Calculated properties

bcc Fe (Im-3m) / DFT (r2SCAN) / unit-cell volume 23.45 Å³ / number of atoms in the cell 2